Calculated properties

| Compound | Space group | System | Method | Remark | Surface energy [J m-2] |
|---|---|---|---|---|---|
| orthorhombic Zr3S | Cmcm, #63 | (010) surface plane, 5.0 Å thick | mBEEF | doubtful: it includes the strain energy of another functional's geometry | 1.7 |
| rhombohedral Na2Mg(CO3)2 | R-3, #148 | (01-18) surface plane | r2SCAN | - | 0.4 |